Simulation summary

## NbCo3Al2 (P4/mmm)
r2SCAN results
cell volume (Z = 1): 72.63 Å³
volume per atom: 12.10 Å³

## Cd5HgS3Se2Te (Cm, #8)
Stillinger-Weber (force field) results
cell volume (Z = 2): 653.5 Å³

## Al4NiTb (Cmcm, #63)
PBE results
cell volume (24 atoms): 416.2 Å³

## AsO14Sb3Si2 (P3, #143)
PBE results
cell volume (Z = 1): 295.6 Å³

## AsHZr (P63/mmc, #194)
PBE results
cell volume: 84.36 Å³
number of formula units Z: 2

## AsCl5Mn4 (Pmm2, #25)
r2SCAN+U+rVV10 results
cell volume: 233.7 Å³
number of atoms in the cell: 10
volume per atom: 23.37 Å³

## ordered HgS0.25Se0.75 (Pm, #6)
PBE results
cell volume: 239.5 Å³
number of atoms in the cell: 8
volume per atom: 29.93 Å³

## I4KOTa (C2, #5)
r2SCAN+rVV10 results
cell volume: 452.5 Å³
number of atoms in the cell: 14